Crystal & Symmetry & Functional & Heat of formation [eV/atom] & experiment \\
\hline
intermetallic TiAu$_{2}$ & I4/mmm & AM05 & -0.5 & - \\
intermetallic Ba$_{2}$Au$_{3}$In$_{4}$Ga & P-4m2 & DFT (r2SCAN) & -0.6 & - \\
gold iridium telluride AuIr$_{2}$Te$_{4}$ & Fd-3m & r²SCAN+rVV10 & -0.3 & - \\
Cs$_{2}$Sb$_{4}$O$_{11}$ & C2/m & hybrid DFT (HSE06) & -1.5 & - \\
Mn$_{7}$SiO$_{12}$ & I4$_{1}$/acd & r²SCANh & -2.3 & formation enthalpy -2.2076 eV/atom (braunite, 298.15 K) \\
Cu$_{4}$SnSiSe$_{2}$Te$_{4}$ & Cm & PET-OMAD-S (machine-learned potential) & -0.1 & - \\
intermetallic Zr$_{2}$FeCo$_{3}$ & R-3m & DFT (r2SCAN) & -0.2 & - \\
strontium nickel copper arsenide Sr$_{2}$NiCuAs$_{2}$ & P-6m2 & DFT (LDA) & -0.8 & - \\
LiBi2InO6 & R3 & DFT (r2SCAN) & -1.4 & - \\
intermetallic Sr$_{2}$AgBi & P4/mmm & r²SCAN+rVV10 & -0.7 & - \\
Na$_{2}$Mn$_{2}$(C$_{2}$O$_{4}$)(SO$_{3}$)$_{2}$·2H$_{2}$O & C2/c & r²SCAN+U+rVV10 & -1.5 & - \\
AgGaSe2 & P42/m & DFT (r2SCAN) & -0.5 & AgGaSe2 (I-42d): formation enthalpy -239.4 kJ/mol (298 K, EMF) \\
Mg2SbO2(AsO4) & Cmcm & DFT (r2SCAN) & -2.1 & - \\
LaRuO4F & C2/m & DFT (r2SCAN) & -2.2 & - \\
In$_{5}$N$_{2}$As$_{3}$ & I-4m2 & DFT (PBEsol) & 0.0 & - \\
Cu$_{5}$S$_{4}$Te & R3m & DFT (r2SCAN) & -0.2 & - \\
Na$_{2}$In$_{2}$SiS$_{6}$ & Cc & revTPSS & -0.9 & - \\
sodium lanthanum telluride NaLaTe$_{2}$ & R-3m & SCAN+rVV10 & -1.6 & - \\
LaPd$_{2}$B$_{2}$C & I4/mmm & DFT (r2SCAN) & -0.6 & - \\
KVOCl$_{4}$ & C2 & r²SCAN+rVV10 & -1.9 & - \\
lanthanum zirconium sulfide La$_{2}$ZrS$_{5}$ & Pnma & r²SCAN+D3 & -2.3 & - \\
CsAu2UI8 & C2/m & r²SCAN+rVV10 & -0.7 & - \\
intermetallic NpNi$_{2}$ & R-3m & DFT (PBEsol) & -0.1 & - \\
intermetallic In$_{3}$Ga$_{4}$Sn$_{2}$ & P-1 & DFT (r2SCAN) & 0.1 & - \\